Computed values

[DFT (r2SCAN)] BiSnCdAgSr₂ (space group P3m1, trigonal): unit cell volume = 178.7 Å³, number of formula units Z = 1, volume per atom = 29.79 Å³
[hybrid DFT (HSE06)] Ru₄PtNi intermetallic (space group Cmmm, orthorhombic): volume of the unit cell = 158.6 Å³, number of formula units Z = 2, volume per atom = 13.22 Å³
[DFT (r2SCAN)] YIn₂ intermetallic (space group P6₃/mmc, hexagonal): unit cell volume (Z = 2) = 151.4 Å³
[DFT (PBEsol)] titanium tungsten oxide (Ti₂W₃O₁₂) (space group Pbcn, orthorhombic): unit-cell volume = 1173 Å³, number of atoms in the cell = 68
[DFT-LDA] ordered Sn₀.₃₇₅Ge₀.₃₇₅Si₀.₂₅ (space group Fmm2, orthorhombic): unit cell volume = 803.3 Å³, number of atoms in the cell = 32
[r2SCAN+rVV10] KBiS2 (space group R-3m): volume of the conventional unit cell (hexagonal axes, Z = 3) = 321.5 Å³
[DFT (r2SCAN)] La₃OsIr₂In₃ intermetallic (space group P-62m, hexagonal): unit cell volume (Z = 1) = 209.5 Å³
[DFT (r2SCAN)] vanadium oxide (V₂O₃) (space group C2/m, monoclinic): unit cell volume (20 atoms) = 191.2 Å³, volume per atom = 9.559 Å³
[DFT (r2SCAN)] HgGaSbTe (space group R3m): unit cell volume (hexagonal axes) = 383.5 Å³, number of formula units Z = 3
[LDA+U] SrMg₅ intermetallic (space group P6/mmm, hexagonal): unit cell volume (6 atoms) = 157.6 Å³
[r2SCAN+U+rVV10] VRb₂Cl₄F₂ (space group C2/m, monoclinic): unit cell volume (18 atoms) = 437.4 Å³
[DFT (r2SCAN)] NaMg4Ga (space group Pmma): volume of the conventional unit cell (Z = 2) = 291.5 Å³
[DFT (r2SCAN)] V₃SbO₁₀ (space group P1, triclinic): unit cell volume = 148.4 Å³, number of formula units Z = 1
[DFT (PBEsol)] hafnium niobium tungsten nitride (HfNb₂WN₄) (space group Pmm2, orthorhombic): unit cell volume (Z = 1) = 84.12 Å³
[r2SCAN+rVV10] potassium gold hydride (KAuH₃) (space group I4/mmm, tetragonal): unit cell volume (20 atoms) = 275.6 Å³
[DFT (r2SCAN)] LuTa₇Rh₂ intermetallic (space group P4/mmm, tetragonal): conventional cell volume (10 atoms) = 176.5 Å³, volume per atom = 17.65 Å³
[OFR2] Fe₄Os intermetallic (space group Fmmm, orthorhombic): cell volume V = 241.8 Å³, number of formula units Z = 4
[DFT (PBEsol)] Al₄In₂N₃P₃ (space group Cm, monoclinic): unit cell volume = 394.9 Å³, number of atoms in the cell = 24
[DFT (r2SCAN)] Ga4NAs3 (space group Amm2): unit cell volume (Z = 2) = 313.8 Å³
[DFT (r2SCAN)] LiCdVO4 (space group Cmcm): cell volume = 343.3 Å³, number of formula units Z = 4
[DFT (PBEsol)] cobalt nickel antimonide (Co₃Ni₃Sb₂) (space group P4mm, tetragonal): volume of the unit cell = 98.09 Å³, number of formula units Z = 1
[DFT (PBEsol)] zirconium titanium vanadium nitride (ZrTi₂V₂N₅) (space group I4/mmm, tetragonal): volume of the unit cell = 191.6 Å³, number of atoms in the cell = 20, volume per atom = 9.578 Å³
[MACE-MPA-0 (machine-learned potential)] L12 PtFe₃: volume of the conventional unit cell = 52.34 Å³, number of formula units Z = 1, volume per atom = 13.08 Å³
[DFT (r2SCAN)] tantalum gallium germanide (Ta₅Ga₂Ge) (space group I4/mcm, tetragonal): volume of the unit cell (Z = 4) = 529.6 Å³, volume per atom = 16.55 Å³